Calculated properties

Within rev-vdW-DF2, Hg4TeI2 (space group Fmm2) is found to have a cell volume of 966.8 Å³ and a number of atoms in the cell of 28.

Within GGA-PBEsol, IrMo3 (space group P2/m) is found to have a cell volume V (Z = 1) of 60.08 Å³.

Pd6YSi4 (space group P-6m2) was studied in r²SCAN, where its volume of the conventional unit cell equals 168.2 Å³ and its number of atoms in the cell equals 11.

V2Au2MgBaO8 (space group P-3) was studied in PET-OMAD-S (machine-learned potential), where its cell volume equals 189.4 Å³, its number of atoms in the cell equals 14 and its volume per atom equals 13.53 Å³.

Within r²SCAN, MgCd2Hg2Te5 (space group Cm) is found to have a cell volume of 701.6 Å³ and a number of atoms in the cell of 20.

Cd3MgBa2Ge4 (space group C222) was studied in GGA-PBEsol, where its unit cell volume equals 482.9 Å³ and its number of formula units Z equals 2.

Within r²SCAN+rVV10, RbNaSe (space group P4/nmm) is found to have a unit cell volume (Z = 2) of 182.2 Å³.

Na2TlGdO4 (space group Fmmm) was studied in r²SCAN, where its volume of the unit cell equals 881.9 Å³ and its number of atoms in the cell equals 64.

TaAg3 (space group P-6m2) was studied in MACE-MPA-0 (machine-learned potential), where its cell volume equals 71.54 Å³ and its number of atoms in the cell equals 4.

GeSi7O16 (space group Immm) was studied in r²SCAN, where its unit cell volume equals 383.5 Å³, its number of formula units Z equals 2 and its volume per atom equals 7.990 Å³.

Au2PtLa8 (space group C2/m) was studied in r²SCAN, where its cell volume V equals 679.1 Å³ and its number of formula units Z equals 2.

Within HSE06+D3, HfI2 (space group P6_3/mmc) is found to have a unit cell volume of 168.9 Å³ and a number of formula units Z of 2.

Ag3NbSe4 (space group P-43m) was studied in PBE+D3(BJ)-ATM, where its conventional cell volume (8 atoms) equals 226.9 Å³.

Within N12-SX, SnPbAg2Cl6 (space group R3) is found to have a cell volume V (hexagonal axes, 30 atoms) of 892.4 Å³.

Within HSE12s, WVB4 (space group Pmma) is found to have a unit cell volume (Z = 2) of 97.43 Å³ and a volume per atom of 8.119 Å³.

ZnHgSe2 (space group P3m1) was studied in GGA-PBE, where its unit cell volume equals 107.9 Å³ and its number of formula units Z equals 1.

pyrite-type MgTe2 was studied in PBEsol+D3(BJ), where its unit cell volume equals 325.1 Å³, its number of formula units Z equals 4 and its volume per atom equals 27.09 Å³.

Within GGA-PBEsol, VFe3 (space group Fmmm) (remark: doubtful) is found to have a cell volume V of 181.1 Å³ and a number of formula units Z of 4.

Within r²SCAN, SnHgZn2S4 (space group I-42m) is found to have a cell volume V (Z = 2) of 386.1 Å³.

Within r²SCAN, La2PtH4O2 (space group Fmmm) is found to have a unit cell volume of 466.6 Å³ and a number of atoms in the cell of 36.

Within GGA-PBE, AlOs3YSi (space group P6_3/mmc) is found to have a unit cell volume (12 atoms) of 201.4 Å³.

Ag3Sb (space group Pm-3n) was studied in GGA-PBEsol, where its cell volume V (Z = 2) equals 152.6 Å³.

PbAl2Fe3 (space group P-6m2) was studied in GGA-PBEsol, where its volume of the conventional unit cell equals 95.06 Å³, its number of atoms in the cell equals 6 and its volume per atom equals 15.84 Å³.

Within GGA-PBEsol, alpha-quartz SiO2 (space group P3221) is found to have a unit-cell volume (Z = 3) of 116.1 Å³.